Simulation summary

Re4OsC (space group Pmm2) was studied in r²SCAN, where its αV/3 at 300 K (r2SCAN, full QHA) equals 4.8 10⁻⁶/K and its percentage of the positive CTE contribution offset by negative-Grüneisen modes at 300 K (r2SCAN) equals 0.00 %.